Calculated properties

Q: What does r2SCAN give for CuCrSnS4 (space group Imma, orthorhombic)?
A: The calculated band gap is 0.70 eV.
In the lab, CuCrSnS4 (cubic, Fd-3m) shows a band gap of 0.9 eV.

Q: What does r2SCAN give for La2YCoSn (space group P4/mmm)?
A: The DOS at EF is 0.51 per eV per atom.

Q: What does r2SCAN give for RuSbAs (space group P2_1/c, monoclinic)?
A: The EFG Vzz (Ru) is 14.2 ×10²¹ V/m², the quadrupole asymmetry parameter for ruthenium is 0.82, the magnitude of the Ru quadrupole coupling constant is 158 MHz, the highest Ru NQR frequency is 43.0 MHz, the EFG Vzz (Sb) is -28.1 ×10²¹ V/m² and the quadrupole asymmetry parameter for antimony is 0.64.

Q: What does r2SCAN+U give for HfW4O12 (space group I4/mmm, tetragonal)?
A: The compression modulus is 174 GPa.

Task: estimate the r2SCAN and HSE06 result for Cu2ZrF8 (space group I222, orthorhombic).
Answer: static relative permittivity 7.2

Q: What does r2SCAN+rVV10 give for La2CoTiS5 (space group Pnma, orthorhombic)?
A: The mass per unit volume is 5.05 g/cm³, the signed distance to the hull of all other phases (positive above) is 58 meV per atom and the atomisation energy per atom is 5.64 eV/atom.

Q: What does r2SCAN give for Mg2Ga (space group P-62c)?
A: The ρλ product along the least favorable axis is 25.2 ×10⁻¹⁶ Ω m².

Q: What does HSE06 give for HfZr2Pt4Ge4 (space group Immm) (at 8 GPa)?
A: The calculated band gap is 0.00 eV.